First-principles data

Within r2SCAN meta-GGA, amorphous Co85Nb10Zr5 (remark: a learned potential made the glass; some cells are partly ordered) is found to have a phonon entropy at 300 K of 3.70 k_B per atom and a ZPE of 34.7 meV per atom.
a-Si75N25 (2.549 g/cc) was studied in r2SCAN+rVV10 (remark: a learned potential made the glass), where its phonon entropy at 300 K equals 1.94 k_B per atom and its ZPE equals 79.9 meV per atom.
Within r2SCAN+rVV10, amorphous Ta52Ti48 oxide (remark: a learned potential made the glass) is found to have a phonon entropy at 300 K of 2.26 k_B per atom and a ZPE of 73.4 meV per atom.
a-Hf0.51Y0.28Al0.21O0.753N0.668 was studied in r2SCAN+rVV10 (remark: a learned potential made the glass), where its phonon entropy at 300 K equals 2.39 k_B per atom and its ZPE equals 69.7 meV per atom.
Within r2SCAN+rVV10, a-Al0.6Si0.4O0.68N0.68 (remark: a learned potential made the glass) is found to have a phonon entropy at 300 K of 1.42 k_B per atom and a ZPE of 99.9 meV per atom.
Within r2SCAN+rVV10, a-Si0.58Al0.42O0.768N0.681 (remark: a learned potential made the glass) is found to have a phonon entropy at 300 K of 1.43 k_B per atom and a ZPE of 102 meV per atom.
Within r2SCAN+rVV10, a-Si0.68B0.17La0.15O0.566N0.849 (remark: a learned potential made the glass) is found to have a phonon entropy at 300 K of 1.58 k_B per atom and a ZPE of 106 meV per atom.
amorphous Zr91Y9 oxide was studied in r2SCAN+rVV10 (remark: a learned potential made the glass), where its phonon entropy at 300 K equals 2.26 k_B per atom and its ZPE equals 67.7 meV per atom.
Within r2SCAN+rVV10, amorphous 74.9HfO2-17Al2O3-8.2ZrO2 (mol%) (remark: a learned potential made the glass) is found to have a phonon entropy at 300 K of 2.21 k_B per atom and a ZPE of 73.6 meV per atom.
amorphous Fe68B21Co11 was studied in r2SCAN meta-GGA (remark: a learned potential made the glass), where its phonon entropy at 300 K equals 2.93 k_B per atom and its ZPE equals 50.0 meV per atom.
Within r2SCAN+rVV10, amorphous Sb48Ge12Te40 (remark: a learned potential made the glass) is found to have a phonon entropy at 300 K of 5.82 k_B per atom and a ZPE of 18.5 meV per atom.
amorphous Ga52Ge28W20 oxide was studied in r2SCAN+rVV10 (remark: a learned potential made the glass; the cells have voids), where its phonon entropy at 300 K equals 2.42 k_B per atom and its ZPE equals 74.9 meV per atom.
Within r2SCAN+rVV10, a-Si0.56La0.36Al0.08O1.407N0.248 (remark: a learned potential made the glass) is found to have a phonon entropy at 300 K of 2.12 k_B per atom and a ZPE of 86.3 meV per atom.
amorphous 87SiO2-7.3Al2O3-5.6La2O3 (mol%) was studied in r2SCAN+rVV10 (remark: a learned potential made the glass; the cells have voids), where its phonon entropy at 300 K equals 1.82 k_B per atom and its ZPE equals 98.6 meV per atom.
amorphous 77TiO2-9.8Nb2O5-5.2Ga2O3-8ZrO2 (mol%) was studied in r2SCAN+rVV10 (remark: a learned potential made the glass), where its phonon entropy at 300 K equals 2.12 k_B per atom and its ZPE equals 73.7 meV per atom.
Within r2SCAN+rVV10, amorphous Pb50Ba40Bi10 oxide (remark: a learned potential made the glass) is found to have a phonon entropy at 300 K of 4.17 k_B per atom and a ZPE of 39.3 meV per atom.